Simulation summary

Crystal & Symmetry & Method & Remark & Net magnetic moment [μB/formula unit] \\
\hline
Cr2Al9 & P21/c & DFT (PBEsol) & another spin order may be lower & 1.04 \\
orthorhombic La$_{2}$BaTe$_{4}$ & Pnma & DFT (r2SCAN) & - & 0.00 \\
tetragonal VTaCs$_{2}$N$_{4}$ & I-4 & DFT (LDA) & - & 0.00 \\
orthorhombic MnSeO$_{4}$ & Pnma & r²SCAN+U+rVV10 & - & 0.00 \\